Calculated properties

wurtzite AlN (P63mc), Ga on Al's site next to Hf on Al's site by r²SCAN → E(+1/0) - E$_{VBM}$ 4.34 eV, E(0/−1) - E$_{VBM}$ 4.49 eV
LaSeCl (Pnma, #62), at 300 K by r2SCAN+rVV10 → wavenumber below which modes carry 50% of the heat in a polycrystal with 100 nm grains 63 cm-1, wavenumber below which modes carry 90% of the heat in a polycrystal with 100 nm grains 129 cm-1
Ge–MgS heterointerface on a (110) GaAs substrate by HSE06 with spin–orbit coupling → hole barrier from Ge into MgS 3.32 eV, theoretical band gap of Ge 0.711 eV, theoretical band gap of MgS 4.53 eV
Li2CaCeBr8 (P-1) by r2SCAN+rVV10 → ΔE$_{hull}$ 39 meV per atom, cohesion energy 3.65 eV atom⁻¹, ρ$_{calc}$ 3.75 g cm⁻³
monoclinic KClO$_{3}$ (P2$_{1}$/m, #11) by PET-OMat (a learned potential that was trained on PBE), at its own relaxed structure and not DFT's → heat of formation -0.7 eV atom⁻¹; vs experiment: formation enthalpy = -397.73 kJ/mol (298.15 K)
Sr$_{5}$ZnO$_{6}$ (C2/m, #12) by r2SCAN+D3(BJ)-ATM → cell volume per atom 16 Å³ per atom
C10H8CdN2O2S2 (P21/c) by r2SCAN+rVV10 → average second-order on-site IFC of N atoms 746 N/m, average second-order on-site IFC of H atoms 230 N/m, average second-order on-site IFC of Cd atoms 104 N/m, average second-order on-site IFC of C atoms 774 N/m, average second-order on-site IFC of O atoms 284 N/m, average second-order on-site IFC of S atoms 214 N/m
Y$_{2}$Rh$_{5}$GeB$_{2}$ (P4/mbm, #127) by r²SCAN → lightness in the CIE L*a*b* color space 75, color coordinate a* -1, b* 2, chroma C* 2